Calculated properties

La4S8Y3 (space group C2/m) | r2SCAN+rVV10 | E above hull: 82 meV per atom | crystal binding energy relative to isolated atoms: 6.01 eV/atom | density of states at the Fermi level: 0.38 per eV per atom | bare electronic specific heat coefficient γ: 13.5 mJ/(mol K²) | theoretical density: 4.84 g cm⁻³
Ce3CoAlS7 (space group P63) | r²SCAN | E above hull: 0.0 meV per atom | crystal binding energy relative to isolated atoms: 5.29 eV/atom | density of states at the Fermi level: 0.76 per eV per atom | bare electronic specific heat coefficient γ: 21.4 mJ/(mol K²) | theoretical density: 4.63 g cm⁻³
Al2GaV (space group I4/mmm) | r²SCAN | E above hull: 2 meV per atom | crystal binding energy relative to isolated atoms: 3.98 eV/atom | density of states at the Fermi level: 0.13 per eV per atom | bare electronic specific heat coefficient γ: 1.24 mJ/(mol K²) | theoretical density: 5.03 g cm⁻³
N3OSn4Ti8 (space group P-3m1) | r²SCAN | E above hull: 56 meV per atom | crystal binding energy relative to isolated atoms: 5.45 eV/atom | density of states at the Fermi level: 0.77 per eV per atom | bare electronic specific heat coefficient γ: 29.0 mJ/(mol K²) | theoretical density: 6.57 g cm⁻³ | SOC-corrected formation energy: -1.217 eV/atom